Calculations on CsBi(SO4)2 (R-3) with DFT-r2SCAN yield an electron DOS effective mass of 1.1 mₑ, an effective density of states for electrons at room temperature of 2.9e+19 cm^-3, an energy separation between the two lowest conduction bands of 0.18 eV, a hole mass of 10 mₑ, a hole DOS mass mdh of 16 mₑ and a VB effective density of states at room temperature of 1.6e+21 cm^-3.
Calculations on K3SrNi2F9 (No. 164) with r2SCAN+U yield an electron DOS effective mass of 20 mₑ, an effective density of states for electrons at room temperature of 2.2e+21 cm^-3, a spacing of the two lowest conduction bands in the spin channel of the CBM of 0.06 eV, a hole DOS mass mdh of 45 mₑ, a VB effective density of states at room temperature of 7.5e+21 cm^-3 and a spacing between the uppermost valence band and the next one of like spin of 0.00 eV.
With r2SCAN+rVV10, we obtain for Li2AgVS4 (No. 111) an electron DOS effective mass of 3.5 mₑ, an effective density of states for electrons at room temperature of 1.6e+20 cm^-3, an energy separation between the two lowest conduction bands of 0.01 eV, a hole mass of 1.4 mₑ, a hole DOS mass mdh of 3.3 mₑ and a VB effective density of states at room temperature of 1.5e+20 cm^-3.
Calculations on Ag2PbSeS (I4cm) with r2SCAN+rVV10 yield an electron DOS effective mass of 0.35 mₑ, an effective density of states for electrons at room temperature of 5.2e+18 cm^-3, an energy separation between the two lowest conduction bands of 0.38 eV, a hole mass of 0.36 mₑ, a hole DOS mass mdh of 0.89 mₑ and a VB effective density of states at room temperature of 2.1e+19 cm^-3.
Calculations on CaWF5 (No. 15) with r2SCAN+U yield an electron DOS effective mass of 0.68 mₑ, an effective density of states for electrons at room temperature of 1.4e+19 cm^-3, a spacing of the two lowest conduction bands in the spin channel of the CBM of 0.82 eV, a hole mass of 49 mₑ, a hole DOS mass mdh of 19 mₑ and a VB effective density of states at room temperature of 2.2e+21 cm^-3.
With DFT-r2SCAN, we obtain for Lu2ZrO5 (No. 63) an electron DOS effective mass of 0.50 mₑ, an effective density of states for electrons at room temperature of 8.9e+18 cm^-3, an energy separation between the two lowest conduction bands of 0.35 eV, a hole mass of 2.0 mₑ, a hole DOS mass mdh of 3.0 mₑ and a VB effective density of states at room temperature of 1.3e+20 cm^-3.
Calculations on Ca7ZrN6 (No. 72) with DFT-r2SCAN yield an electron DOS effective mass of 0.44 mₑ, an effective density of states for electrons at room temperature of 7.4e+18 cm^-3, an energy separation between the two lowest conduction bands of 1.04 eV, a hole mass of 2.9 mₑ, a hole DOS mass mdh of 3.4 mₑ and a VB effective density of states at room temperature of 1.6e+20 cm^-3.
With r2SCAN+rVV10, we obtain for C15H10Cl2N4O2 (No. 2) an electron DOS effective mass of 6.8 mₑ, an effective density of states for electrons at room temperature of 4.4e+20 cm^-3, an energy separation between the two lowest conduction bands of 0.00 eV, a hole mass of 9.9 mₑ, a hole DOS mass mdh of 9.8 mₑ and a VB effective density of states at room temperature of 7.7e+20 cm^-3.
Calculations on CeSnAsN (No. 166) with r2SCAN+rVV10 yield an electron DOS effective mass of 17 mₑ, an effective density of states for electrons at room temperature of 1.8e+21 cm^-3, an energy separation between the two lowest conduction bands of 0.07 eV, a hole mass of 1.5 mₑ, a hole DOS mass mdh of 1.8 mₑ and a VB effective density of states at room temperature of 6.2e+19 cm^-3.
With r2SCAN+U, we obtain for Na3LiMn2O6 (No. 12) an electron DOS effective mass of 5.1 mₑ, an effective density of states for electrons at room temperature of 2.9e+20 cm^-3, a spacing of the two lowest conduction bands in the spin channel of the CBM of 0.22 eV, a hole mass of 4.6 mₑ, a hole DOS mass mdh of 7.9 mₑ and a VB effective density of states at room temperature of 5.6e+20 cm^-3.
Calculations on SrLaAuS3 (No. 11) with r2SCAN+rVV10 yield an electron DOS effective mass of 0.44 mₑ, an effective density of states for electrons at room temperature of 7.3e+18 cm^-3, an energy separation between the two lowest conduction bands of 0.81 eV, a hole mass of 0.63 mₑ, a hole DOS mass mdh of 1.3 mₑ and a VB effective density of states at room temperature of 3.5e+19 cm^-3.
With DFT-r2SCAN, we obtain for Rb4CdU3O12 (No. 229) an electron DOS effective mass of 20 mₑ, an effective density of states for electrons at room temperature of 2.3e+21 cm^-3, an energy separation between the two lowest conduction bands of 0.00 eV, a hole mass of 2.4 mₑ, a hole DOS mass mdh of 11 mₑ and a VB effective density of states at room temperature of 9.1e+20 cm^-3.